Computed values

formula  symmetry  functional  result
AgCaCl4Cu  Pnma  PET-MAD, harmonic, on a structure that the potential relaxed and DFT didn't  upper-to-lower edge frequency ratio of the lowest phonon band gap (machine-learning potential, 1 if no gap) 1; MLIP zero-point energy E_ZPE 24.9 meV per atom; vibrational contribution to the entropy at T = 298 K (ML potential) 294.0 J/(mol K)
CoZr6N4  Cmcm  r2SCAN  E_hull 0.0 meV per atom; cohesive energy of the solid 6.78 eV atom⁻¹; N(EF) 0.40 per eV per atom; bare Sommerfeld coefficient 10.3 mJ/(mol K²); density ρ 7.19 g/cm3